Simulation summary

crystal	symmetry	theory	shear modulus (Hill average) [GPa]	Young's modulus (Hill average) [GPa]	elastic constant C11 [GPa]	elastic constant C12 [GPa]	elastic constant C13 [GPa]
BaHgO2	R-3m, No. 166	PBEsol	11.52	32.20	63.86	31.86	45.24